{"formula": "monoclinic BiAsTe3", "sg": "P21/m", "xc": "HSE06+SOC", "undoped electrical conductivity over relaxation time at 300 K [×10¹⁸ per Ω m s]": 0.0019, "undoped electrical conductivity over relaxation time at 600 K [×10¹⁸ per Ω m s]": 0.26, "undoped electrical conductivity over relaxation time at 900 K [×10¹⁸ per Ω m s]": 1.6}
{"formula": "orthorhombic Rb2LiAlBi2", "sg": "Ibam", "xc": "r²SCAN+SOC", "remark": "The undoped crystal's own electrons and holes change the coefficient by 10 μV/K or more up to 10¹⁸ per cm³ at 600 K and up to 10¹⁹ at 900 K, and the second set's often at heavier doping and lower temperature too. Those values hang on the gap, and on giving electrons and holes the same relaxation time. r2SCAN usually makes a gap too narrow. HSE06 gives these bands a gap of 0.55 eV", "σ_a/τ (undoped, 300 K) [×10¹⁸ per Ω m s]": 3.8e-05, "σ_a/τ (undoped, 600 K) [×10¹⁸ per Ω m s]": 0.020, "σ_a/τ (undoped, 900 K) [×10¹⁸ per Ω m s]": 0.25, "σ_b/τ (undoped, 900 K) [×10¹⁸ per Ω m s]": 0.047}
{"formula": "triclinic BaAg2GeSeS3", "sg": "P1", "xc": "HSE06+SOC", "σ/τ (undoped, best-conducting axis, 900 K) [×10¹⁸ per Ω m s]": 0.00054, "undoped conductivity-to-relaxation-time ratio in the second most conductive principal direction at 900 K [×10¹⁸ per Ω m s]": 0.00044, "undoped electrical conductivity normalised by relaxation time τ (third principal axis, 900 K) [×10¹⁸ per Ω m s]": 0.00031}
{"formula": "Bi3CuS5", "sg": "C2/m", "xc": "r²SCAN+SOC", "remark": "The undoped crystal's own electrons and holes change the coefficient by 10 μV/K or more up to 10¹⁹ per cm³ at 300 K, up to 10²⁰ at 600 K and up to 10²⁰ at 900 K, and the second set's often at heavier doping and lower temperature too. Those values, of which some even have their sign reversed, hang on the gap, and on giving electrons and holes the same relaxation time. r2SCAN usually makes a gap too narrow. HSE06 gives these bands a gap of 0.38 eV", "undoped electrical conductivity over relaxation time at 300 K [×10¹⁸ per Ω m s]": 0.38, "undoped electrical conductivity over relaxation time at 600 K [×10¹⁸ per Ω m s]": 2.3, "undoped electrical conductivity over relaxation time at 900 K [×10¹⁸ per Ω m s]": 5.0}